Calculated properties

[DFT (r2SCAN)] Ru2MoMg (P4/mmm, no. 123): shear modulus μ = 93.0 GPa, E = 239 GPa, negative ratio of transverse to axial strain = 0.28, density ρ = 9.04 g/cm^3, B = 180 GPa, A^U = 0.23
[DFT (r2SCAN)] Dy2O2CN2 (P-3m1, no. 164): shear modulus μ = 28.1 GPa, E = 78.8 GPa, negative ratio of transverse to axial strain = 0.40, density ρ = 6.80 g/cm^3, B = 134 GPa, A^U = 5.9
[DFT (r2SCAN)] ScAuO2 (P63/mmc, no. 194): shear modulus μ = 44.1 GPa, E = 121 GPa, negative ratio of transverse to axial strain = 0.37, density ρ = 8.24 g/cm^3, B = 142 GPa, A^U = 3.5
[r2SCAN+rVV10] BiSnHo (Cmcm, no. 63): shear modulus μ = 36 GPa, E = 90 GPa
[r2SCAN+rVV10] Bi2Ir (P21/c, no. 14): shear modulus μ = 58.2 GPa, E = 148 GPa, negative ratio of transverse to axial strain = 0.27, density ρ = 13.7 g/cm^3, B = 106 GPa, A^U = 0.66
[DFT (r2SCAN)] La2Ni17 (R-3m): shear modulus μ = 76 GPa, E = 196 GPa
[DFT (r2SCAN)] Al2BaSi2 (Pnma, no. 62): shear modulus μ = 40.9 GPa, E = 101 GPa, negative ratio of transverse to axial strain = 0.23, density ρ = 3.51 g/cm^3, B = 61.7 GPa, A^U = 0.14
[DFT (r2SCAN)] BaLi2SiTe4 (I-42m, no. 121): shear modulus μ = 15 GPa, E = 38 GPa
[DFT (r2SCAN)] CoNiSe4 (Pca21, no. 29): shear modulus μ = 53 GPa, E = 131 GPa
[DFT (r2SCAN)] RhZr2 (I4/mmm, no. 139): shear modulus μ = 54.2 GPa, E = 144 GPa, negative ratio of transverse to axial strain = 0.33, density ρ = 8.20 g/cm^3, B = 141 GPa, A^U = 0.09
[DFT (r2SCAN)] SrCd2Ga2 (I4/mmm): shear modulus μ = 33.1 GPa, E = 82.1 GPa, negative ratio of transverse to axial strain = 0.24, density ρ = 6.41 g/cm^3, B = 52.4 GPa, A^U = 0.24
[DFT (r2SCAN)] Ru2WTa3 (Imma, no. 74): shear modulus μ = 113 GPa, E = 297 GPa, negative ratio of transverse to axial strain = 0.32, density ρ = 16 g/cm^3, B = 270 GPa, A^U = 0.05
[r2SCAN+rVV10] Bi3ScBa3 (P21/c, no. 14): shear modulus μ = 14.0 GPa, E = 36.0 GPa, negative ratio of transverse to axial strain = 0.29, density ρ = 6.08 g/cm^3, B = 28.5 GPa, A^U = 0.13
[DFT (r2SCAN)] Os2ThSi2 (I4/mmm, no. 139): shear modulus μ = 104 GPa, E = 265 GPa, negative ratio of transverse to axial strain = 0.27, density ρ = 12.8 g/cm^3, B = 190 GPa, A^U = 0.13
[DFT (r2SCAN)] In2Hf6N (P-3m1, no. 164): shear modulus μ = 59.1 GPa, E = 154 GPa, negative ratio of transverse to axial strain = 0.30, density ρ = 12.4 g/cm^3, B = 128 GPa, A^U = 0.41
[r2SCAN+rVV10] C6H12N2O5S (P-1, no. 2): shear modulus μ = 8.4 GPa, E = 22.3 GPa, negative ratio of transverse to axial strain = 0.33, density ρ = 1.74 g/cm^3, B = 18.9 GPa, A^U = 2.4